Computed values

Compound	Space group	System	Theory	Remark	Result
YFeNi	Imma	-	r2SCAN	-	avg. Bader charge (Y) 1.46 e; avg. Bader charge (Fe) -0.47 e; avg. Bader charge (Ni) -0.99 e
Y2O2Se	No. 164	-	r2SCAN	-	highest polar longitudinal optical phonon frequency 571 cm⁻¹
HfPd4Au	No. 216	-	HSE06	-	lowest zone-center optical phonon frequency (negative if imaginary) -49.41 cm⁻¹
HfTa2(11-20) surface	No. 194	-	r2SCAN	-	work function 3.63 eV
AgCuGeF6	No. 163	-	r2SCAN	-	absorptive part of the interband relative permittivity at 3 eV 0.21; absorptive part of the interband relative permittivity at 5 eV 0.23
TaPd5As	P4/mmm	-	r2SCAN	-	ΔE_f -0.39 eV per atom
Ti2TaNi9	No. 123	-	r2SCAN	-	average QTAIM atomic volume of Ti 8.9 Å3; average QTAIM atomic volume of Ta 12.3 Å3; average QTAIM atomic volume of Ni 12.2 Å3
La3NbO4Se2F2	No. 62	O vacancy, site 4c at 0.28 0.25 0.4, in the growth that favours it most	r2SCAN with HSE06 band edges	further charges may be stable; By its imaginary polar vibration the perfect crystal would distort at 0 K, and these numbers are for the undistorted form	formation energy at the VBM for charge state +2 -1.43 eV; formation energy at the VBM for charge state +1 0.04 eV; formation energy at the VBM for charge state 0 1.94 eV
FrAgF5	No. 12	-	r2SCAN	-	lowest zone-center optical phonon frequency (negative if imaginary) 49.15 cm⁻¹
Li7AuN2	Cmmm	-	r2SCAN	-	average electron effective mass 0.14 m_e
Mg3As2I12	No. 147	-	an independent-particle absorption spectrum (r2SCAN, shifted to HSE06's gap)	-	computed optical absorption edge minus bandgap 0.09 eV; Δn(589 nm) 0.186; index of refraction at 589 nm 2.24
Mn2Fe4Al2C	No. 123	-	r2SCAN	-	volume magnetization μ_0M 1.70 T; Fermi-level spin polarization -37 %
La3Mg2Au2Si4	No. 71	-	r2SCAN	-	mean atomic volume 22.6 Å^3/atom
GaN(0001) covered by Bi	-	-	r2SCAN	-	interfacial energy γ 1.36 J/m²
Li2CaCeBr8	No. 2	-	r2SCAN+rVV10	-	ΔE_f -1.85 eV per atom
FePd4Ag2	No. 166	-	r2SCAN	-	shear modulus μ 51.1 GPa; Young's modulus 138 GPa; Poisson ratio (ν) 0.35; theoretical density 10.9 g cm⁻³; bulk modulus of elasticity 153 GPa; universal anisotropic index 1.1